1. Cd₃S₂Se₄Sn₃ in P3̄m1: DFT-r2SCAN conventional cell volume (Z = 1) 289.2 Å³
2. Ta3CoNi2Si3 in P3m1: SevenNet-0 (machine-learned potential) conventional cell volume 135.4 Å³, number of formula units Z 1, volume per atom 15.05 Å³
3. rock salt OZn: DFT-PBEsol conventional cell volume 77.58 Å³, number of formula units Z 4, volume per atom 9.698 Å³
4. Na2MnSiO4 in Pc: DFT-r2SCAN conventional cell volume 208.2 Å³, number of atoms in the cell 16, volume per atom 13.01 Å³
5. CdIrO₆Sr₂ in P2₁/c: DFT-r2SCAN conventional cell volume 271.4 Å³, number of atoms in the cell 20
6. Cu₄SnZn₃ in Im3̄m: DFT-r2SCAN conventional cell volume (Z = 2) 218.4 Å³
7. Ni₄O₁₂Ti₃Tl in R3̄: PBE+U conventional cell volume (hexagonal axes, 60 atoms) 631.8 Å³, volume per atom 10.53 Å³
8. elpasolite CrCs₂F₆K: MS-B86bl conventional cell volume (Z = 4) 797.6 Å³
9. AgLiNi₂O₄ in P6₃/mmc: PBE+U conventional cell volume (16 atoms) 181.6 Å³
10. Sm2IrO6 in I41/a: DFT-r2SCAN conventional cell volume (144 atoms) 1983 Å³, volume per atom 13.77 Å³
11. RuTi₁₅ in Pm3̄m: DFT-PBEsol conventional cell volume (16 atoms) 259.3 Å³
12. LuSeTeTl in P2₁/m: r2SCAN+rVV10 conventional cell volume (8 atoms) 241.8 Å³, volume per atom 30.22 Å³